First-principles data

Within r²SCAN, tetragonal strontium metatantalate [P4/mmm, no. 123] (at T = 300 K) is found to have a frequency below which phonons contribute 50% of κ_L of 102 cm-1 and a frequency below which phonons contribute 90% of κ_L of 297 cm-1.
CaHf(AsO4)2 [I-4m2] (at 300 K) was studied in r²SCAN, where its frequency below which phonons contribute 50% of κ_L equals 73 cm-1 and its frequency below which phonons contribute 90% of κ_L equals 196 cm-1.
chalcopyrite cadmium tin diphosphide [I-42d, no. 122] (at T = 300 K) was studied in r2SCAN+rVV10, where its frequency below which phonons contribute 50% of κ_L equals 37 cm-1 and its frequency below which phonons contribute 90% of κ_L equals 90 cm-1.
Within r2SCAN+U, cubic Mn2 O7 Tl2 [Fd-3m, no. 227] (at T = 300 K) is found to have a frequency below which phonons contribute 50% of κ_L of 55 cm-1 and a frequency below which phonons contribute 90% of κ_L of 397 cm-1.
triclinic calcium pyrovanadate [P-1, no. 2] (at T = 300 K) was studied in r²SCAN, where its frequency below which phonons contribute 50% of κ_L equals 63 cm-1 and its frequency below which phonons contribute 90% of κ_L equals 241 cm-1.
Within r²SCAN, palmierite-type tribarium phosphate (at T = 300 K) is found to have a frequency below which phonons contribute 50% of κ_L of 47 cm-1 and a frequency below which phonons contribute 90% of κ_L of 165 cm-1.
rhombohedral Se10 V1 W4 [R3m, no. 160] (at T = 600 K) was studied in r2SCAN+rVV10, where its frequency below which phonons contribute 50% of κ_L equals 75 cm-1 and its frequency below which phonons contribute 90% of κ_L equals 107 cm-1.
Within r2SCAN+rVV10, ZnSnAs2 [R3m] (at 600 K) is found to have a frequency below which phonons contribute 50% of κ_L of 41 cm-1 and a frequency below which phonons contribute 90% of κ_L of 82 cm-1.
Within r²SCAN, D022 VNi3 (at T = 300 K) is found to have a frequency below which phonons contribute 50% of κ_L of 157 cm-1 and a frequency below which phonons contribute 90% of κ_L of 228 cm-1.
Within r²SCAN, Tb3NS3 [Pnma] (at 300 K) is found to have a frequency below which phonons contribute 50% of κ_L of 47 cm-1 and a frequency below which phonons contribute 90% of κ_L of 137 cm-1.
trigonal As2 Na1 Pb2 Rb1 [P3m1, no. 156] (at T = 300 K) was studied in r2SCAN+rVV10, where its frequency below which phonons contribute 50% of κ_L equals 31 cm-1 and its frequency below which phonons contribute 90% of κ_L equals 54 cm-1.
orthorhombic La3 N2 Sb1 [Pmmn, no. 59] (at T = 600 K) was studied in r²SCAN, where its frequency below which phonons contribute 50% of κ_L equals 59 cm-1 and its frequency below which phonons contribute 90% of κ_L equals 184 cm-1.